DFT results

r2SCAN+SOC predicts that SrPt2In3 in Cmcm, orthorhombic has a DOS within ~0.4 eV of E_F of 0.340 states/eV per atom.
LDA predicts that the point defect V_As[0] in Zr5Si2As in Fmmm, orthorhombic (32-atom supercell) has a DOS within ~0.4 eV of E_F of 0.933 states/eV per atom.
r2SCAN+D3(BJ) gives Sn substituting for Te (site 1 of 3) in 1T'-TaTe2 in C2/m (5.56% Sn) a DOS within ~0.4 eV of E_F of 0.440 states/eV per atom.
PBEsol gives V4SiSe8 in F-43m, cubic a DOS within ~0.4 eV of E_F of 0.494 states/eV per atom, a spin polarization near the Fermi level of -9.44 % and a maximum site-projected spin moment of 0.937 Bohr magnetons.
HISS predicts that ScPt3Ga3 in R-3, rhombohedral has a DOS within ~0.4 eV of E_F of 0.213 states/eV per atom.
PBEsol predicts that the point defect V_Co[0] (site 2 of 4) in Ti3TaCo8 in R3m, rhombohedral (36-atom supercell) has a DOS within ~0.4 eV of E_F of 1.352 states/eV per atom, a total magnetic moment per cell of 0.000 Bohr magnetons and a maximum site-projected spin moment of 0.000 Bohr magnetons.
r2SCAN predicts that Au2Sb in P63/mmc, hexagonal has a DOS within ~0.4 eV of E_F of 0.370 states/eV per atom.
r2SCAN gives the point defect S_N (site 2 of 2) in Ta2WCN2 in P1, triclinic (sublattice concentration 1/12) a DOS within ~0.4 eV of E_F of 0.192 states/eV per atom.
r2SCAN gives the point defect Gd_i[0] in Gd4RhIn in F-43m, cubic (24-atom supercell) a DOS within ~0.4 eV of E_F of 0.835 states/eV per atom, a spin polarization near the Fermi level of 6.25 %, a total magnetic moment per cell of 130.8 Bohr magnetons and a maximum site-projected spin moment of 7.624 Bohr magnetons.
r2SCAN gives B2 HfRu a DOS within ~0.4 eV of E_F of 0.213 states/eV per atom.
r2SCAN+SOC predicts that Ru4Pd4SbAs3 in P-43m, cubic has a DOS within ~0.4 eV of E_F of 0.542 states/eV per atom and a ΔE_mix vs. F-43m RuPdSb and F-43m RuPdAs of 11.45 meV per atom.
LDA predicts that the point defect V_Ga[0] (site 1 of 4) in La2AgGa10 in C2/m, monoclinic (26-atom supercell) (remark: doubtful: the k-mesh, or the interpolation on it, may be too coarse) has a DOS within ~0.4 eV of E_F of 0.324 states/eV per atom.
AM05 gives VIr in C2/m, monoclinic a DOS within ~0.4 eV of E_F of 1.074 states/eV per atom.
PBEsol predicts that SrCu2O3 in Pmmn has a DOS within ~0.4 eV of E_F of 0.300 states/eV per atom.
WC gives W6SnPb in Pm-3, cubic (superlattice, 1/1 stacking) a DOS within ~0.4 eV of E_F of 0.552 states/eV per atom.
HSEsol predicts that Y4BSe2S in Cmmm, orthorhombic has a DOS within ~0.4 eV of E_F of 0.221 states/eV per atom, a Hill-averaged shear modulus G_H of 59.64 GPa, an isotropic Young's modulus in the Voigt–Reuss–Hill (VRH) scheme of 145.8 GPa, a ΔE_mix vs. Cmmm Y4BSe3 and Cmmm Y4BS3 of 46.35 meV per atom, a ν_H of 0.223 and a longitudinal sound speed in the polycrystalline material of 5.605 km s⁻¹.